DFT results

Within r2SCAN, YSc₂Au (Cmcm) is found to have an average Y Bader charge of 1.12 e, an average Sc Bader charge of 0.86 e and an average Au Bader charge of -2.85 e.

Al on Cd's site in defect chalcopyrite CdAl2Te4 (I-4) was studied in HSE06 (remark: further charges may be stable), where its E(1+/1-) - E_VBM equals 2.22 eV and its E_CBM - E(1+/1-) equals 0.35 eV.

Within EAM (force field), Pd₂Ni (I4/mmm) is found to have a lowest Γ-point phonon frequency excluding acoustic modes (imaginary reported as negative) of 116.5 cm^-1.

the Nb(110)/TiO2-terminated cubic perovskite-structured BaTiO₃(001) interface was studied in r²SCAN+rVV10 (remark: this method failed a lab check: a work of adhesion's change between two substrates), where its work of separation W_sep equals 3.13 J/m2, its W_adh (upper limit 2 × metal surface energy) equals 3.13 J/m2 and its contact angle equals 75 deg.